Calculated properties

Q: What does PBEsol give for rock-salt SnTe (Fm-3m)?
A: The total energy with respect to the I4/mmm structure is -72.47 meV atom⁻¹.